Compound  Space group  Theory  Energy above the convex hull [meV atom⁻¹]  Cohesive energy per atom [eV atom⁻¹]  Density [g cm⁻³]
KBaScF6  P-31c  r²SCAN  69  5.30  3.31